Compound  Space group  Case  Theory  Remark  Result
Ca4Pt2Ag  R-3m  -  r2SCAN meta-GGA  -  Ca 3d partial density of states at the Fermi level per eV per Ca atom 0.26; Pt 5d partial density of states at the Fermi level per eV per Pt atom 0.093; Ag 4d partial density of states at the Fermi level per eV per Ag atom 0.011
Ta2CoRu5  I4/mmm  at 3 GPa  MACE-MPA-0 (machine-learned potential)  without LO-TO splitting  highest phonon wavenumber at q = 0 (without LO–TO splitting) 237 cm^-1
ZrAuIn  F-43m  -  G0W0@r²SCAN (with r²SCAN's spin-orbit coupling added)  -  calculated lowest direct G₀W₀ quasiparticle gap including SOC 0.79 eV; smallest vertical gap minus band gap by single-shot GW including spin-orbit effects 0.29 eV
R-3m Sb(0001) grown on P-3m1 CaMg₂Bi₂(0001)  -  -  r²SCAN+rVV10  -  shortest interatomic distance across the interface 2.92 Å; interface dipole (ID) 0.250 eV
Cs₂HgCl₂F₂  I4/mmm, no. 139  -  r²SCAN+rVV10  -  cesium electric field gradient (Vzz) 4.12 ×10²¹ V/m²; EFG asymmetry parameter η at the Cs site 0.00; Cs quadrupolar coupling constant CQ (absolute value) 0.342 MHz; highest NQR transition frequency for Cs 0.073 MHz; chlorine electric field gradient (Vzz) 14.3 ×10²¹ V/m²; EFG asymmetry parameter η at the Cl site 0.00
YGa₁₂  Fm-3m, no. 225  -  PET-MAD-S 1.6 (machine-learned potential)  -  lowest zone-center optical phonon frequency (negative if imaginary) 23.98 cm^-1
CuAgHgGeSe₃Te  P1, no. 1  -  PET-OMAD-S (machine-learned potential)  -  E_form -0.16 eV/atom
CuZn2Ga  Cmcm  -  r2SCAN meta-GGA  -  Cu 3d partial density of states at the Fermi level per eV per Cu atom 0.12; Zn 3d partial density of states at the Fermi level per eV per Zn atom 0.010; Ga 4s partial density of states at the Fermi level per eV per Ga atom 0.13; Ga 4p partial density of states at the Fermi level per eV per Ga atom 0.36